DFT results

With r²SCAN+U, we obtain for CoTiF6 (space group R-3, No. 148) a bulk elastic modulus of 20 GPa. With DFT-r2SCAN, we obtain for LaRuSn2 (space group Cmcm) a bulk elastic modulus of 92 GPa. With DFT-r2SCAN, we obtain for SrAg2GaGe (space group I4mm, No. 107) a bulk elastic modulus of 66 GPa. With PET-OMat-S (machine-learned potential), we obtain for CoAg5Al (space group I4mm, No. 107) a bulk elastic modulus of 97 GPa. Calculations on CaRh3B2 (space group P6/mmm, No. 191) with DFT-r2SCAN yield a bulk elastic modulus of 207 GPa. With r²SCAN+rVV10, we obtain for Al2Te2Se (space group Imm2, No. 44) a bulk elastic modulus of 30 GPa. With r²SCAN+U, we obtain for Cr2SnTeO8 (space group Cmmm) a bulk elastic modulus of 215 GPa. With PET-OMat-S (machine-learned potential), we obtain for Sc4Pt2PdNi (space group R-3m, No. 166) a bulk elastic modulus of 122 GPa. With EAM (force field), we obtain for Co2Pd2Ni3 (space group C2/m) a bulk elastic modulus of 160 GPa. Calculations on TiIr4Zn2Ge (space group P4/mmm, No. 123) with DFT-r2SCAN yield a bulk elastic modulus of 243 GPa. With DFT-r2SCAN, we obtain for Ba3ScB9O18 (space group P63/m, No. 176) a bulk elastic modulus of 62 GPa. Calculations on FeCo4Zn3 (space group P4/mmm, No. 123) with DFT-PBEsol yield a bulk elastic modulus of 191 GPa. Calculations on HfTiN2 (space group I41/amd, No. 141) with DFT-r2SCAN yield a bulk elastic modulus of 279 GPa. With DFT-r2SCAN, we obtain for Mg3(SO4)2(OH)2 (space group P43212, No. 96) a bulk elastic modulus of 86 GPa. Calculations on GdFe4Al8 (space group I4/mmm, No. 139) with DFT-r2SCAN yield a bulk elastic modulus of 118 GPa. Calculations on Sr4Ag3In (space group Pmm2, No. 25) with DFT-r2SCAN yield a bulk elastic modulus of 29 GPa. With DFT-HSE06, we obtain for CaZn3Al (space group I4mm) a bulk elastic modulus of 55 GPa. Calculations on Li4Mn2(CO3)3(O2)3 (space group R3c, No. 161) with r²SCAN+U yield a bulk elastic modulus of 72 GPa. Calculations on HgCd2 (space group I4/mmm, No. 139) with DFT-r2SCAN yield a bulk elastic modulus of 49 GPa. Calculations on BaVAs2O8 (space group P21/c) with r²SCAN+U yield a bulk elastic modulus of 49 GPa. With DFT-r2SCAN, we obtain for CrSbTe (space group P213, No. 198) a bulk elastic modulus of 65 GPa. With SevenNet-l3i5 (machine-learned potential), we obtain for LuLi5F8 (space group I-4m2, No. 119) a bulk elastic modulus of 71 GPa. Calculations on KInTe2 (space group I4/mcm) with r²SCAN+rVV10 yield a bulk elastic modulus of 22 GPa. With DFT-r2SCAN, we obtain for Mg2SiO4 (space group P-3m1, No. 164) a bulk elastic modulus of 125 GPa. Measurements on Mg2SiO4 (olivine, Pnma) find a bulk modulus of 129 GPa (adiabatic).